Computed values

SrBi2O(BO3)2 in P63/m
functional: r²SCAN+rVV10
shear modulus G: 39.9 GPa
E: 103 GPa
Poisson coefficient: 0.29
theoretical density: 6.92 g/cm^3
B: 82.1 GPa
universal anisotropy: 0.06

Ba-Pd-Sn compound BaPdSn$_3$ in I4mm, no. 107
functional: r²SCAN
shear modulus G: 27.4 GPa
E: 71.5 GPa
Poisson coefficient: 0.31
theoretical density: 7.29 g/cm^3
B: 61.5 GPa
universal anisotropy: 0.06

ZrPdSi$_3$ (zirconium palladium silicide) in P2/m, no. 10
functional: r²SCAN
shear modulus G: 69.4 GPa
E: 179 GPa
Poisson coefficient: 0.29
theoretical density: 5.67 g/cm^3
B: 142 GPa
universal anisotropy: 0.32

La8SnBi4Te3 in R-3m
functional: r²SCAN+rVV10
shear modulus G: 30.7 GPa
E: 77.7 GPa
Poisson coefficient: 0.26
theoretical density: 7.19 g/cm^3
B: 55.0 GPa
universal anisotropy: 2.0

LaRu$_2$Zn$_2$C (lanthanum ruthenium zinc carbide) in P4/mmm, no. 123
functional: r²SCAN
shear modulus G: 90.8 GPa
E: 228 GPa
Poisson coefficient: 0.26
theoretical density: 8.47 g/cm^3
B: 153 GPa
universal anisotropy: 0.25

Sc-Zn-Ga compound Sc$_2$ZnGa$_8$ in P4/mmm, no. 123
functional: r²SCAN
shear modulus G: 22.1 GPa
E: 60.6 GPa
Poisson coefficient: 0.37
theoretical density: 6.21 g/cm^3
B: 77.4 GPa
universal anisotropy: 3.9

Zr-Ni-Ir compound Zr$_4$Ni$_3$Ir in Pmm2, no. 25
functional: r²SCAN
shear modulus G: 37.7 GPa
E: 105 GPa
Poisson coefficient: 0.39
theoretical density: 8.90 g/cm^3
B: 155 GPa
universal anisotropy: 3.3

NiCrF$_6$ (nickel chromium fluoride) in R$\bar{3}$, no. 148
functional: r²SCAN+U
shear modulus G: 38.0 GPa
E: 84.8 GPa
Poisson coefficient: 0.12
theoretical density: 3.99 g/cm^3
B: 32.6 GPa
universal anisotropy: 2.5

Cs$_2$ZnP$_2$Se$_6$ in P$\bar{1}$, no. 2
functional: r²SCAN+rVV10
shear modulus G: 7.5 GPa
E: 19.9 GPa
Poisson coefficient: 0.32
theoretical density: 4.35 g/cm^3
B: 17.2 GPa
universal anisotropy: 3.3

YFeO$_3$ (yttrium iron oxide) in R3c, no. 161
functional: r²SCAN
shear modulus G: 68 GPa
E: 178 GPa

Y5Pd4Ag in P4/mmm
functional: r²SCAN
shear modulus G: 31.3 GPa
E: 84.2 GPa
Poisson coefficient: 0.35
theoretical density: 7.42 g/cm^3
B: 90.8 GPa
universal anisotropy: 0.02

PdPtCuSn in I-4m2
functional: r²SCAN
shear modulus G: 46.2 GPa
E: 128 GPa
Poisson coefficient: 0.38
theoretical density: 13 g/cm^3
B: 177 GPa
universal anisotropy: 0.71

NaBaVF6 in P312
functional: r²SCAN+U
shear modulus G: 18.6 GPa
E: 49.9 GPa
Poisson coefficient: 0.34
theoretical density: 3.66 g/cm^3
B: 51.6 GPa
universal anisotropy: 1.9

Ca-Hf-Pt compound CaHfPt in P4/nmm, no. 129
functional: r²SCAN
shear modulus G: 28.1 GPa
E: 74.8 GPa
Poisson coefficient: 0.33
theoretical density: 9.11 g/cm^3
B: 73.3 GPa
universal anisotropy: 0.30

Hf$_2$CS MAX phase
functional: r²SCAN
shear modulus G: 132 GPa
E: 320 GPa
Poisson coefficient: 0.21
theoretical density: 11.2 g/cm^3
B: 183 GPa
universal anisotropy: 0.07

Pt$_2$SnSe$_3$ (platinum tin selenide) in P$\bar{3}$m1, no. 164
functional: r²SCAN+rVV10
shear modulus G: 28 GPa
E: 75 GPa

Ba2BiMgO6 in Fm-3m
functional: r²SCAN
shear modulus G: 54 GPa
E: 140 GPa

Ba-Cu-Al compound BaCuAl$_2$ in Cmcm, no. 63
functional: r²SCAN
shear modulus G: 32.2 GPa
E: 79.4 GPa
Poisson coefficient: 0.23
theoretical density: 4.45 g/cm^3
B: 48.8 GPa
universal anisotropy: 0.65

TbGa3 in P63/mmc
functional: r²SCAN
shear modulus G: 48.3 GPa
E: 120 GPa
Poisson coefficient: 0.25
theoretical density: 7.98 g/cm^3
B: 78.9 GPa
universal anisotropy: 0.39

ScMn6P4 in P-6m2
functional: r²SCAN
shear modulus G: 91.5 GPa
E: 219 GPa
Poisson coefficient: 0.19
theoretical density: 5.79 g/cm^3
B: 119 GPa
universal anisotropy: 0.07

TiVB4 in P6/mmm
functional: r²SCAN
shear modulus G: 262 GPa
E: 598 GPa

MoO$_3$ (molybdenum oxide) in P4/nmm, no. 129
functional: r²SCAN
shear modulus G: 72.9 GPa
E: 178 GPa
Poisson coefficient: 0.22
theoretical density: 4.20 g/cm^3
B: 79.4 GPa
universal anisotropy: 4.1
observed: MoO3 (Pnma): density = 4.7 g/cm³ (given as relative density)

Ni$_2$PtS$_6$ (nickel platinum sulfide) in C2/m, no. 12
functional: r²SCAN+rVV10
shear modulus G: 25.2 GPa
E: 64.4 GPa
Poisson coefficient: 0.28
theoretical density: 5.16 g/cm^3
B: 33.1 GPa
universal anisotropy: 8.7

Sc$_2$MnGe$_2$ (scandium manganese germanide) in C2/m, no. 12
functional: r²SCAN
shear modulus G: 65.4 GPa
E: 159 GPa
Poisson coefficient: 0.22
theoretical density: 5.31 g/cm^3
B: 93.8 GPa
universal anisotropy: 0.09